orthorhombic FeSe2(001)/orthorhombic Ta3N5(001) interface by r2SCAN+rVV10 => W_sep 1.10 J/m2, shortest nearest-neighbour distance across the interface 1.89 Å, interfacial dipole 0.631 eV
bcc Cs(100)/monoclinic Pb2O3(10-1) interface by r2SCAN+rVV10 (remark: this method failed a lab check: work of separation) => W_sep 1.59 J/m2
P63/m AcCl3(10-10) on P63/m PrBr3(10-10) by r2SCAN+rVV10 => W_sep 0.49 J/m2, shortest nearest-neighbour distance across the interface 3.02 Å, interfacial dipole -0.07 eV
cubic TiW(110) [bcc (110)]/cubic BP(110) interface by r2SCAN+rVV10 (remark: this method failed a lab check: work of separation) => W_sep 4.55 J/m2
rhombohedral YOF(0001)/ε-GaSe(0001) interface by r2SCAN+rVV10 => W_sep 0.364 J/m2, shortest nearest-neighbour distance across the interface 3.27 Å, interfacial dipole 0.251 eV
Rh(001) on ThO2(110) by r2SCAN+rVV10 (remark: this method failed a lab check: a work of adhesion's change between two substrates) => W_sep 1.78 J/m2, work of adhesion (capped at twice the metal surface energy) 1.78 J/m2, θc 115 degrees
rutile IrO2(110)/rhombohedral PdCoO2(01-15) interface by r2SCAN+rVV10 => W_sep 1.97 J/m2, shortest nearest-neighbour distance across the interface 1.93 Å, contact potential difference Φ(film) − Φ(substrate) 1.72 eV
cubic Si(100)/X1-La2SiO5(10-1) interface by r2SCAN+rVV10 => W_sep 1.09 J/m2, shortest nearest-neighbour distance across the interface 1.72 Å, interfacial dipole 1.71 eV
hexagonal ZrB2(11-20)/fcc Cu(100) interface, coincidence cell 2 by r2SCAN+rVV10 => W_sep 3.66 J/m2, shortest nearest-neighbour distance across the interface 2.13 Å, contact potential difference Φ(film) − Φ(substrate) -0.640 eV
tetragonal CdGeAs2(110)/tetragonal AgGaSe2(110) interface, coincidence cell 3 by r2SCAN+rVV10 => W_sep 0.63 J/m2, smallest atom-to-atom distance between the two slabs 2.40 Å, interfacial dipole -0.17 eV
cubic SrN2O6(110)/trigonal Si3N4(10-10) interface by r2SCAN+rVV10 => W_sep 1.20 J/m2, shortest nearest-neighbour distance across the interface 1.70 Å, interfacial dipole 0.40 eV
orthorhombic CsCuO(110)/rhombohedral La2GeI2(0001) interface by r2SCAN+rVV10 => W_sep 0.282 J/m2, shortest nearest-neighbour distance across the interface 3.77 Å, interfacial dipole -2.54 eV
tetragonal Hf2Si(001)/cubic TaC(100) interface by r2SCAN+rVV10 => W_sep 3.92 J/m2, shortest nearest-neighbour distance across the interface 2.29 Å, contact potential difference Φ(film) − Φ(substrate) 0.78 eV
tetragonal FePt(100)/hexagonal CuAlO2(10-10) interface by r2SCAN+rVV10 (remark: this method failed a lab check: work of separation) => W_sep 1.14 J/m2
Cmcm TiSi2(010) on I4/m Zr5Te4(110) by r2SCAN+rVV10 => W_sep 1.63 J/m2, shortest nearest-neighbour distance across the interface 2.65 Å, contact potential difference Φ(film) − Φ(substrate) 0.526 eV
tetragonal Ag2BaGeS4(001)/trirutile MgTa2O6(100) interface by r2SCAN+rVV10 => W_sep 0.591 J/m2, shortest nearest-neighbour distance across the interface 2.40 Å, interfacial dipole -0.883 eV